Calculated properties

[r²SCAN] BaCaZn2Ge2 (space group P-3m1): resistivity times mean free path along worst axis = 202 ×10⁻¹⁶ Ω m²
[r²SCAN] orthorhombic La₆Au₅Sn (space group Cmmm, #65): resistivity times mean free path along worst axis = 21.7 ×10⁻¹⁶ Ω m²
[r²SCAN] hexagonal BaNiCuSi (space group P6₃mc, #186): resistivity times mean free path along worst axis = 93.3 ×10⁻¹⁶ Ω m²
[r²SCAN] hexagonal LaRhAs (space group P6̄m2, #187): resistivity times mean free path along worst axis = 33.9 ×10⁻¹⁶ Ω m²
[r²SCAN] orthorhombic La₃Mg₂Co (space group Cmmm, #65): resistivity times mean free path along worst axis = 23.9 ×10⁻¹⁶ Ω m²
[r²SCAN] Ba3Ga2Sn4 (space group C2/m): resistivity times mean free path along worst axis = 152 ×10⁻¹⁶ Ω m²
[r²SCAN] monoclinic RuAu₃Zn₆ (space group P2₁/m, #11): resistivity times mean free path along worst axis = 29.1 ×10⁻¹⁶ Ω m²
[r2SCAN+rVV10] monoclinic BaPdAuBi₂ (space group P2₁/m, #11): resistivity times mean free path along worst axis = 41.3 ×10⁻¹⁶ Ω m²
[r²SCAN] rhombohedral Sc₅N₄ (space group R3̄m, #166): resistivity times mean free path along worst axis = 87.8 ×10⁻¹⁶ Ω m²
[r²SCAN] SrAu6Ge2 (space group C2/m): resistivity times mean free path along worst axis = 21.9 ×10⁻¹⁶ Ω m²
[r²SCAN] orthorhombic Sr₃Ag₂In₃ (space group Cmcm, #63): resistivity times mean free path along worst axis = 43.8 ×10⁻¹⁶ Ω m²
[r²SCAN] orthorhombic ScCoCu (space group Imma, #74): resistivity times mean free path along worst axis = 16.6 ×10⁻¹⁶ Ω m², spin polarisation of current = 35 %
[r²SCAN] FeTi6S12 (space group C2/m): resistivity times mean free path along worst axis = 103 ×10⁻¹⁶ Ω m², spin polarisation of current = -15 %
[r²SCAN] orthorhombic Pt₂AgIn (space group Cmmm, #65): resistivity times mean free path along worst axis = 18.8 ×10⁻¹⁶ Ω m²
[r²SCAN] monoclinic La₂Cu₃Au₂ (space group C2/m, #12): resistivity times mean free path along worst axis = 22.4 ×10⁻¹⁶ Ω m²
[r²SCAN] rhombohedral Sr₃Cu₂In₇ (space group R3̄m, #166): resistivity times mean free path along worst axis = 21.1 ×10⁻¹⁶ Ω m²